First-principles data

With GGA-PBEsol, we obtain for MnVAsP in P3m1, No. 156 a cell volume of 53.70 Å³ and a number of atoms in the cell of 4. With HSE, we obtain for Ta$_2$CoAl$_4$ in Cm, No. 8 a cell volume V of 217.1 Å³ and a number of atoms in the cell of 14. With PET-OMat-S (machine-learned potential), we obtain for PdRh$_2$ in P$\bar{3}$m1, No. 164 a volume of the unit cell of 43.34 Å³ and a number of atoms in the cell of 3. Calculations on CsK$_5$At$_6$ in C2/m, No. 12 with r²SCAN+rVV10 yield a cell volume V (Z = 2) of 1166 Å³ and a volume per atom of 48.57 Å³. With r²SCAN, we obtain for Ba$_3$SrCu in P2$_1$/m, No. 11 a volume of the conventional unit cell of 503.1 Å³ and a number of formula units Z of 2. With DFT-LDA, we obtain for rock-salt PbTe in Fm-3m a cell volume (8 atoms) of 260.7 Å³ and a volume per atom of 32.58 Å³. With r²SCAN, we obtain for BaMgSn$_3$ in I4mm, No. 107 a cell volume V of 311.0 Å³ and a number of atoms in the cell of 10. With PET-OMat-S (machine-learned potential), we obtain for ordered Sn$_{0.5}$Si$_{0.125}$Ge$_{0.375}$ in Pm, No. 6 a unit-cell volume of 235.9 Å³ and a number of atoms in the cell of 8. Calculations on CsRbHCl in R3m, No. 160 with PBEsol+D3(BJ) yield a unit cell volume (hexagonal axes, 12 atoms) of 377.4 Å³. Calculations on SrZnBiH in P3m1, No. 156 with PET-OMat-S (machine-learned potential) yield a volume of the conventional unit cell of 92.25 Å³ and a number of atoms in the cell of 4. Calculations on B31 NiSi with GGA-PBE yield a unit cell volume of 98.05 Å³ and a number of formula units Z of 4. With SevenNet-0 (machine-learned potential), we obtain for BaPbSn$_2$O$_6$ in P4/nbm, No. 125 a unit cell volume of 287.6 Å³ and a number of atoms in the cell of 20. Calculations on Na$_3$Ba$_4$AgTe$_3$SeF$_4$ in Cm, No. 8 with r²SCAN+rVV10 yield a volume of the conventional unit cell (32 atoms) of 818.6 Å³. Calculations on VNi in Cmmm, No. 65 with r²SCAN yield a unit cell volume of 46.43 Å³, a number of atoms in the cell of 4 and a volume per atom of 11.61 Å³. Calculations on Cd$_2$HgSe$_2$Te in P3m1, No. 156 with PET-MAD-S 1.6 (machine-learned potential) yield a volume of the unit cell of 186.6 Å³, a number of atoms in the cell of 6 and a volume per atom of 31.10 Å³. Calculations on WMo3 in Immm with r²SCAN yield a volume of the conventional unit cell (8 atoms) of 125.7 Å³.